First-principles data

At the LDA level, Al3Ga2P5 in #44 shows a cell volume V of 401.8 Å³ and a number of formula units Z of 2.

At the r2SCAN level, Ni21Mg2B6 in #225 shows a cell volume V (Z = 4) of 1132 Å³.

According to r2SCAN+U, Ni3P2O8 in #166 has a cell volume V (hexagonal axes, Z = 3) of 375.2 Å³.

At the r2SCAN level, AlNb4 in I4/m shows a cell volume V (10 atoms) of 177.7 Å³.

According to GFN1-xTB (tight binding), Bi8Te3 in #166 has a cell volume V (hexagonal axes) of 1068 Å³ and a number of formula units Z of 3.

According to HSE06+D3, GeAs2Se4 in #166 has a cell volume V (hexagonal axes) of 452.6 Å³, a number of atoms in the cell of 21 and a volume per atom of 21.55 Å³.

At the PBEsol level, AlCoCaSr in #8 shows a cell volume V of 226.9 Å³ and a number of atoms in the cell of 8.

At the PBE level, SnPdIn2 in #156 shows a cell volume V (4 atoms) of 95.69 Å³.

At the r2SCAN+SOC level, Ag2Ca3 in #127 shows a cell volume V (Z = 2) of 287.9 Å³.

According to HSE06, ordered Cd0.8Zn0.2Se in #160 has a cell volume V (hexagonal axes) of 834.0 Å³ and a number of atoms in the cell of 30.

According to r2SCAN+D4, MgCaAsCl in #166 has a cell volume V (hexagonal axes, Z = 6) of 588.3 Å³.

At the PBEsol level, TaWNb2C4 in #8 shows a cell volume V of 176.9 Å³ and a number of atoms in the cell of 16.

According to r2SCAN+rVV10, orpiment (As2S3) in P21/c has a cell volume V (Z = 4) of 472.2 Å³.

At the r2SCAN level, Ni4In3Ga2 in C2/m shows a cell volume V of 283.0 Å³, a number of atoms in the cell of 18 and a volume per atom of 15.72 Å³.

At the LAK level, Al8Pt3Ru5 in #221 shows a cell volume V of 219.9 Å³ and a number of formula units Z of 1.

At the N12 level, MgNbRuAl in F-43m shows a cell volume V (Z = 4) of 245.8 Å³ and a volume per atom of 15.36 Å³.